Computed values

crystal & functional & remark & result \\
\hline
Pnma LaFeO3(100) on Fm-3m Li2S(110) & r2SCAN+rVV10 & - & work of separation 1.41 J/m²; shortest distance across 1.92 Å; interface dipole -0.588 eV \\
F-43m CuBr(111)B on R-3c Al2O3(0001), fit 2 & r2SCAN+rVV10 & - & work of separation 0.680 J/m²; shortest distance across 1.96 Å; interface dipole 0.484 eV \\
Nb$_6$C$_5$(11$\bar{1}$) [C2/m]/LiTl(100) [Pm$\bar{3}$m] stack & r2SCAN+rVV10 & - & work of separation 2.22 J/m²; shortest distance across 2.02 Å; contact potential 1.72 eV \\
GaP(100) [F$\bar{4}$3m]/BaSe$_3$(001) [P$\bar{4}$2$_1$m] stack & r2SCAN+rVV10 & - & work of separation 1.92 J/m²; shortest distance across 2.20 Å; interface dipole 0.47 eV \\
Pbcn W2C(010) on P63mc AlN(10-10) & r2SCAN+rVV10 & this method failed a lab check: work of separation & work of separation 3.48 J/m² \\
CaMnO$_3$(010) [Pnma]/PrN(100) [Fm$\bar{3}$m] stack & r2SCAN+rVV10 & - & work of separation 4.39 J/m²; shortest distance across 1.98 Å; interface dipole 3.13 eV \\
CaMg$_2$Sb$_2$(0001) [P$\bar{3}$m1]/Si(100) [Fd$\bar{3}$m] stack & r2SCAN+rVV10 & - & work of separation 1.19 J/m²; shortest distance across 2.63 Å; interface dipole -1.60 eV \\
CaMg$_2$N$_2$(0001) [P$\bar{3}$m1]/CuBSe$_2$(110) [I$\bar{4}$2d] stack, lattice match 2 & r2SCAN+rVV10 & - & work of separation 0.504 J/m²; shortest distance across 1.87 Å; interface dipole -0.896 eV \\
YB$_4$(100) [P4/mbm]/CaGeN$_2$(110) [I$\bar{4}$2d] stack & r2SCAN+rVV10 & this method failed a lab check: work of separation & work of separation 2.49 J/m² \\
P21/m V2O5(001) on R-3m TlBiS2(0001) & r2SCAN+rVV10 & - & work of separation 0.49 J/m²; shortest distance across 2.81 Å; interface dipole 2.78 eV \\
F-43m YNiSb(100) on P4/nmm PrOBr(001) & r2SCAN+rVV10 & - & work of separation 0.42 J/m²; shortest distance across 2.46 Å; interface dipole 0.34 eV \\
GaSb(100) [F$\bar{4}$3m]/CuSbS$_2$(001) [Pnma] stack & r2SCAN+rVV10 & - & work of separation 0.55 J/m²; shortest distance across 2.34 Å; interface dipole 0.35 eV \\
P21212 Pd7Se4(100) on Im-3m W(110), fit 2 & r2SCAN+rVV10 & - & work of separation 3.87 J/m²; shortest distance across 2.56 Å; contact potential 0.137 eV \\
CuBr(100) [F$\bar{4}$3m]/Ar(100) [Fm$\bar{3}$m] stack & r2SCAN+rVV10 & - & work of separation 0.115 J/m²; shortest distance across 3.74 Å; interface dipole 0.0948 eV \\
SrTiO$_3$(110) [Pm$\bar{3}$m]/AlF$_3$(10$\bar{1}$4) [R$\bar{3}$c] stack & r2SCAN+rVV10 & - & work of separation 1.89 J/m²; shortest distance across 1.80 Å; interface dipole -3.66 eV \\
InGaP$_2$(100) [P$\bar{4}$m2] [zincblende (110)]/AlGaAs$_2$(112) [P$\bar{4}$m2] [zincblende (110)] stack, lattice match 4 & r2SCAN+rVV10 & - & work of separation 1.92 J/m²; shortest distance across 2.35 Å; interface dipole 0.17 eV \\
KHoS$_2$(10$\bar{1}$4) [R$\bar{3}$m]/Li$_2$Se(110) [Fm$\bar{3}$m] stack & r2SCAN+rVV10 & - & work of separation 0.69 J/m²; shortest distance across 2.48 Å; interface dipole -0.88 eV \\
CuGaSe$_2$(110) [I$\bar{4}$2d]/ZnGeAs$_2$(110) [I$\bar{4}$2d] stack & r2SCAN+rVV10 & - & work of separation 1.38 J/m²; shortest distance across 2.34 Å; interface dipole 0.00834 eV \\
TaN(100) [Fm$\bar{3}$m]/KCl(100) [Fm$\bar{3}$m] stack & r2SCAN+rVV10 & this method failed a lab check: work of separation & work of separation 0.464 J/m² \\
Pcca BiGaO3(100) on Fd-3m C(100) & r2SCAN+rVV10 & - & work of separation 2.22 J/m²; shortest distance across 1.41 Å \\
Nb$_2$AlC(0001) [P6$_3$/mmc]/LiF(100) [Fm$\bar{3}$m] stack, lattice match 2 & r2SCAN+rVV10 & this method failed a lab check: work of separation & work of separation 0.568 J/m² \\
Zr$_5$Si$_3$(10$\bar{1}$0) [P6$_3$/mcm]/TiAl(110) [P4/mmm] stack & r2SCAN+rVV10 & - & work of separation 3.28 J/m²; shortest distance across 2.67 Å; contact potential -0.36 eV \\
C(0001) [P6$_3$/mmc]/BaTiO$_3$(100) [P4mm] stack, lattice match 2 & r2SCAN+rVV10 & this method failed a lab check: work of separation & work of separation 0.432 J/m² \\
PtSe$_2$(0001) [P$\bar{3}$m1]/Rh(100) [Fm$\bar{3}$m] stack & r2SCAN+rVV10 & - & work of separation 2.12 J/m²; shortest distance across 2.37 Å; contact potential -0.235 eV \\
Fm-3m Pt(110) on Cmce LaOS(110) & r2SCAN+rVV10 & this method failed a lab check: work of separation & work of separation 1.67 J/m² \\
Xe(100) [Fm$\bar{3}$m]/Sr$_2$Sn(001) [Pnma] stack & r2SCAN+rVV10 & - & work of separation 0.135 J/m²; shortest distance across 3.64 Å; interface dipole -0.543 eV \\
InSb(110) [F$\bar{4}$3m]/InOF(011) [Fddd] stack & r2SCAN+rVV10 & - & work of separation 0.720 J/m²; shortest distance across 2.13 Å; interface dipole -0.254 eV \\
Ta$_2$O$_5$(110) [C2/c]/PbTiO$_3$(100) [Pm$\bar{3}$m] stack & r2SCAN+rVV10 & - & work of separation 1.71 J/m²; shortest distance across 1.77 Å; interface dipole 0.228 eV \\
bilayer CaHCl & r2SCAN+rVV10 & - & work of separation 0.403 J/m²; shear stiffness 72.1 GPa/nm; gap between the layers' outermost nuclei 2.167 Å \\
Sn(100) on top of Sr$_2$TiO$_4$(001) & r2SCAN+rVV10 & this method failed a lab check: a work of adhesion's change between two substrates & work of separation 0.750 J/m²; work of adhesion (at most twice the metal's surface energy) 0.746 J/m²; contact angle 75.2 degrees \\
LuNbO$_4$(010) [C2/c]/Lu$_2$O$_3$(100) [Ia$\bar{3}$] stack & r2SCAN+rVV10 & - & work of separation 1.86 J/m²; shortest distance across 2.13 Å; interface dipole 0.112 eV \\
NbSi$_2$(10$\bar{1}$1) [P6$_2$22]/ScSe(100) [Fm$\bar{3}$m] stack & r2SCAN+rVV10 & - & work of separation 1.56 J/m²; shortest distance across 2.61 Å; contact potential 1.46 eV \\